When TlHgICl2 in P21/m is calculated with r2SCAN+rVV10, the cell volume is 306.4 Å³ and the number of atoms in the cell is 10. We ran LDA on AgBaSbSr in No. 216 and found that its cell volume (Z = 4) is 493.1 Å³. When Ir2RhY3 in No. 123 is calculated with r2SCAN, the cell volume is 119.6 Å³, the number of atoms in the cell is 6 and the volume per atom is 19.94 Å³. When tetragonal BaF4Sn is calculated with r2SCAN+rVV10, the cell volume is 201.5 Å³ and the number of formula units Z is 2. When GeNa2O5V in No. 129 is calculated with r2SCAN+U, the cell volume (Z = 2) is 223.7 Å³ and the volume per atom is 12.43 Å³. We ran HSE06 on BiLaNa2Se4 in No. 10 and found that its cell volume (Z = 1) is 222.3 Å³. We ran PBEsol on AlNb3 in No. 71 and found that its cell volume is 137.3 Å³ and its number of formula units Z is 2. When BaPd2Sn2 in C2/m is calculated with MACE-MPA-0 (machine-learned potential), the cell volume (10 atoms) is 261.8 Å³ and the volume per atom is 26.18 Å³.